Q: What does DFT-r2SCAN give for Hf2MnAu (space group P4/mmm)?
A: The sizes of spin moments (with spin-orbit coupling, Hf) is 0.39 μB and the sizes of spin moments (with spin-orbit coupling, Mn) is 3.20 μB.

Q: What does DFT-r2SCAN give for orthorhombic Ni<sub>2</sub>Rh<sub>3</sub>Pt<sub>3</sub> (space group Pmmm)?
A: The sizes of spin moments (with spin-orbit coupling, Ni) is 1.00 μB, the sizes of spin moments (with spin-orbit coupling, Pt) is 0.20 μB and the net spin moment (with spin-orbit coupling) is 3.97 μB per formula unit.

Task: estimate the r²SCAN+rVV10 result for monoclinic NiTe<sub>2</sub>Se<sub>2</sub> (space group C2/m).
Answer: sizes of spin moments (with spin-orbit coupling, Ni) 0.31 μB and net spin moment (with spin-orbit coupling) 0.33 μB per formula unit

Task: estimate the r²SCAN+rVV10 result for monoclinic LaCeI<sub>5</sub> (space group P2<sub>1</sub>/m).
Answer: sizes of spin moments (with spin-orbit coupling, La) 0.18 μB, sizes of spin moments (with spin-orbit coupling, Ce) 1.31 μB and net spin moment (with spin-orbit coupling) 1.99 μB per formula unit

Q: What does DFT-r2SCAN give for triclinic PbOsF<sub>6</sub> (space group P-1)?
A: The sizes of spin moments (with spin-orbit coupling, Os) is 0.94 μB.

Task: estimate the r²SCAN+U result for Tl2AgNpCl8 (space group P2/m).
Answer: sizes of spin moments (with spin-orbit coupling, Ag) 0.00 μB and sizes of spin moments (with spin-orbit coupling, Np) 2.73 μB

Task: estimate the r²SCAN+rVV10 result for monoclinic TlUTe<sub>2</sub>Br (space group P2<sub>1</sub>/m).
Answer: sizes of spin moments (with spin-orbit coupling, U) 1.90 μB and net spin moment (with spin-orbit coupling) 1.90 μB per formula unit

Task: estimate the DFT-r2SCAN result for tetragonal CoPd<sub>9</sub>Au<sub>2</sub> (space group P4/mmm).
Answer: sizes of spin moments (with spin-orbit coupling, Co) 2.35 μB and net spin moment (with spin-orbit coupling) 4.44 μB per formula unit

Task: estimate the DFT-r2SCAN result for monoclinic CaEu<sub>2</sub>SbO<sub>6</sub> (space group P2<sub>1</sub>/c).
Answer: sizes of spin moments (with spin-orbit coupling, Eu) 6.31 μB

Task: estimate the r²SCAN+U result for tetragonal K<sub>2</sub>CaNpF<sub>8</sub> (space group I-4m2).
Answer: sizes of spin moments (with spin-orbit coupling, Np) 2.53 μB and net spin moment (with spin-orbit coupling) 2.88 μB per formula unit

Q: What does r²SCAN+U+rVV10 give for TlYFeCl6 (space group C2)?
A: The sizes of spin moments (with spin-orbit coupling, Fe) is 3.62 μB and the net spin moment (with spin-orbit coupling) is 4.00 μB per formula unit.

Task: estimate the DFT-r2SCAN result for Li2CePaSe4 (space group P2/m).
Answer: sizes of spin moments (with spin-orbit coupling, Ce) 1.10 μB, sizes of spin moments (with spin-orbit coupling, Pa) 1.21 μB and net spin moment (with spin-orbit coupling) 2.87 μB per formula unit

Task: estimate the DFT-r2SCAN result for K3Li2HgF8 (space group P-3m1).
Answer: sizes of spin moments (with spin-orbit coupling, Hg) 0.24 μB and net spin moment (with spin-orbit coupling) 0.97 μB per formula unit

Q: What does DFT-r2SCAN give for tetragonal MnRh<sub>2</sub>Ir (space group P4/mmm)?
A: The sizes of spin moments (with spin-orbit coupling, Mn) is 3.60 μB.

Q: What does r²SCAN+rVV10 give for orthorhombic MnScInTe<sub>3</sub> (space group Cmcm)?
A: The sizes of spin moments (with spin-orbit coupling, Mn) is 4.14 μB.

Task: estimate the DFT-r2SCAN result for tetragonal Ba<sub>4</sub>PuO<sub>5</sub> (space group I4).
Answer: sizes of spin moments (with spin-orbit coupling, Pu) 4.01 μB

Q: What does r²SCAN+U+rVV10 give for tetragonal K2WBr6 (space group I4/m, #87)?
A: The sizes of spin moments (with spin-orbit coupling, W) is 1.36 μB.

Q: What does DFT-r2SCAN give for quaternary Heusler MnCoRhSn?
A: The sizes of spin moments (with spin-orbit coupling, Mn) is 3.72 μB, the sizes of spin moments (with spin-orbit coupling, Co) is 1.40 μB, the sizes of spin moments (with spin-orbit coupling, Rh) is 0.28 μB and the net spin moment (with spin-orbit coupling) is 5.16 μB per formula unit.

Q: What does DFT-r2SCAN give for orthorhombic MnIrGe<sub>2</sub> (space group Pmmn)?
A: The sizes of spin moments (with spin-orbit coupling, Mn) is 3.25 μB and the net spin moment (with spin-orbit coupling) is 3.18 μB per formula unit.

Task: estimate the r²SCAN+U result for trigonal PbNiCr<sub>2</sub>O<sub>8</sub> (space group P-3m1).
Answer: sizes of spin moments (with spin-orbit coupling, Ni) 1.69 μB and net spin moment (with spin-orbit coupling) 2.00 μB per formula unit

Task: estimate the r²SCAN+U result for triclinic Zn<sub>3</sub>Mn<sub>2</sub>Ta<sub>4</sub>O<sub>16</sub> (space group P1).
Answer: sizes of spin moments (with spin-orbit coupling, Mn) 3.35 μB

Task: estimate the r²SCAN+U result for triclinic RbCeSn<sub>2</sub>Br<sub>8</sub> (space group P-1).
Answer: sizes of spin moments (with spin-orbit coupling, Ce) 1.00 μB and net spin moment (with spin-orbit coupling) 0.99 μB per formula unit

Q: What does DFT-r2SCAN give for tetragonal Ba<sub>3</sub>Cu<sub>2</sub>HgO<sub>6</sub> (space group P4/mmm)?
A: The sizes of spin moments (with spin-orbit coupling, Cu) is 0.47 μB.

Task: estimate the DFT-r2SCAN result for orthorhombic AcCoC<sub>2</sub> (space group Amm2).
Answer: sizes of spin moments (with spin-orbit coupling, Co) 0.18 μB